Computed values

monoclinic Cs2Ge2S5 (C2/c, monoclinic) by r²SCAN+rVV10 → cell volume (72 atoms) 2236 Å³
orthorhombic TbFe6Sn6 (Cmcm, orthorhombic) by r²SCAN → cell volume (52 atoms) 910.5 Å³, volume per atom 17.51 Å³
rhombohedral Ba2LiO2F (R-3m, rhombohedral) by SevenNet-0 (machine-learned potential) → cell volume (hexagonal axes) 410.1 Å³, number of formula units Z 3
trigonal Mg2Pb4Se5Te (P3m1, trigonal) by r²SCAN+SOC → cell volume 421.3 Å³, number of atoms in the cell 12, volume per atom 35.11 Å³
rhombohedral MnFe4 (R-3m, rhombohedral) by PBEsol (remark: doubtful) → cell volume (hexagonal axes, Z = 3) 149.2 Å³, volume per atom 9.949 Å³
hexagonal Ba6RhSb2 (P-62m, hexagonal) by r²SCAN+rVV10 → cell volume 345.3 Å³, number of atoms in the cell 9
cubic HgSb3 (Pm-3m, cubic) by SCAN → cell volume 105.8 Å³, number of formula units Z 1
tetragonal Ag7Zn16InB8O32 (I-42m, tetragonal) by r²SCANh → cell volume 1331 Å³, number of formula units Z 2, volume per atom 10.40 Å³
rhombohedral BiScSTe2 (R3m, rhombohedral) by PBE+D3(BJ) → cell volume (hexagonal axes, 30 atoms) 837.4 Å³
tetragonal MnFeHfGa2 (I-4m2, tetragonal) by LDA → cell volume (10 atoms) 142.0 Å³
rhombohedral TaNb2WC4 (R3m, rhombohedral) by r²SCAN → cell volume (hexagonal axes) 263.6 Å³, number of atoms in the cell 24
4H-elemental silver (P6_3/mmc, hexagonal) by BEEF-vdW → cell volume 74.37 Å³, number of atoms in the cell 4, volume per atom 18.59 Å³
Sc4SnSe3 (I4/mmm) by r²SCAN → cell volume 348.0 Å³, number of atoms in the cell 16
orthorhombic C5H10CdN4O4S2 (P2_12_12_1, orthorhombic) by HSE06+D3(BJ) → cell volume 1130 Å³, number of formula units Z 4, volume per atom 10.87 Å³
NaMgF3 (P4/mbm) by r²SCAN → cell volume 113.4 Å³, number of formula units Z 2
monoclinic Zr4CoNi3Si4 (Pm, monoclinic) by MACE-MPA-0 (machine-learned potential) → cell volume (12 atoms) 180.7 Å³